{"formula": "SrRhV₂O₈", "sg": "P3̄m1, trigonal", "xc": "r2SCAN", "Weiss temperature θW [K]": 248}